With r2SCAN+rVV10, we obtain for Mg₆NPSb₂ [Fm3̄m] a cell volume of 767.1 Å³ and a number of atoms in the cell of 40.
Calculations on Ti₃TaAl₂N₂ [P3̄m1] with DFT-r2SCAN yield a volume of the conventional unit cell (16 atoms) of 211.9 Å³.
With r2SCAN0, we obtain for thallium bismuth disulfide [R3̄m] a unit cell volume (hexagonal axes) of 325.7 Å³ and a number of atoms in the cell of 12.
Calculations on InSe₂ [P3̄m1] with MACE-MPA-0 (machine-learned potential) yield a cell volume (Z = 1) of 77.29 Å³.
With GFN1-xTB (tight binding), we obtain for SnPb₃Te₄ [R3m] a cell volume (hexagonal axes, 24 atoms) of 688.7 Å³ and a volume per atom of 28.70 Å³.
With DFT-PBEsol, we obtain for Al [P6/mmm] a unit-cell volume of 50.75 Å³ and a number of atoms in the cell of 3.
With PET-OMat-S (machine-learned potential), we obtain for IrNi3GeSi3 [Pm] a unit cell volume of 105.5 Å³ and a number of formula units Z of 1.
With DFT-r2SCAN, we obtain for K₃SeBrF₆ [P4/mbm] a conventional cell volume of 427.7 Å³ and a number of atoms in the cell of 22.
Calculations on platinum dialuminide [P3̄m1] with EAM (force field) (remark: doubtful: it relaxed to a cell whose proportions differ from the given one's by over 8%) yield a unit cell volume of 46.31 Å³ and a number of formula units Z of 1.
Calculations on Na₂Hf₉N₁₂ [C2/m] with DFT-r2SCAN yield a unit-cell volume (Z = 2) of 598.9 Å³ and a volume per atom of 13.02 Å³.
Calculations on KYFeCl₆ [P312] with PET-OMat-S (machine-learned potential) yield a cell volume V (9 atoms) of 271.7 Å³ and a volume per atom of 30.19 Å³.
Calculations on AgInTe₂O₈ [C2/m] with mBEEF yield a conventional cell volume of 415.4 Å³, a number of formula units Z of 2 and a volume per atom of 17.31 Å³.
Calculations on CaPb₂WO₆ [C2/m] with PET-OMat-S (machine-learned potential) yield a cell volume of 295.5 Å³ and a number of formula units Z of 2.
With DFT-PBE, we obtain for IrPt₂ [Immm] a volume of the unit cell of 91.42 Å³ and a number of atoms in the cell of 6.
Calculations on SnGeC₄Si₂ [I4̄] with SevenNet-0 (machine-learned potential) yield a unit-cell volume of 196.1 Å³ and a number of atoms in the cell of 16.
Calculations on As₂OS₂ [Cmc2₁] with BEEF-vdW (remark: doubtful: it relaxed to a cell whose proportions differ from the given one's by over 8%) yield a cell volume (20 atoms) of 452.2 Å³.
With PET-OMat-S (machine-learned potential), we obtain for Pb₆Se₅Te [C2/m] a volume of the unit cell of 741.4 Å³ and a number of formula units Z of 2.
Calculations on SrCaRh₂Ge₂ [P4mm] with PET-OMat-S (machine-learned potential) yield a conventional cell volume of 133.4 Å³, a number of formula units Z of 1 and a volume per atom of 22.23 Å³.
With BEEF-vdW, we obtain for tripotassium phosphide [P6₃/mmc] a cell volume V of 297.7 Å³, a number of formula units Z of 2 and a volume per atom of 37.21 Å³.
Calculations on AcCr₄Se₈ [R3̄m] with r2SCAN+rVV10 yield a cell volume (hexagonal axes, Z = 3) of 977.0 Å³.
With DFT-PBEsol, we obtain for AgAlSiS₄ [I4̄] a unit cell volume of 299.1 Å³ and a number of formula units Z of 2.
With DFT-r2SCAN, we obtain for FeBiO₄ [I4₁md] a unit-cell volume of 295.4 Å³ and a number of formula units Z of 4.
With revPBE, we obtain for InBAs₂ [P3m1] a conventional cell volume of 86.35 Å³ and a number of formula units Z of 1.
Calculations on NbAuAl [P6̄m2] with DFT-PBEsol yield a volume of the conventional unit cell (3 atoms) of 49.70 Å³ and a volume per atom of 16.57 Å³.